At the PBEsol level, SnGeSi3 (space group R3m) (remark: doubtful) shows a lattice thermal conductivity κL along c at 300 K of 16.21 W/(m·K).